DFT results

r2SCAN+rVV10 predicts that BaSnTe2 (R-3m) has a conventional cell volume (hexagonal axes, Z = 3) of 451.2 Å³.
MACE-MPA-0 (machine-learned potential) predicts that rock-salt TiS has a conventional cell volume of 116.4 Å³ and a number of atoms in the cell of 8.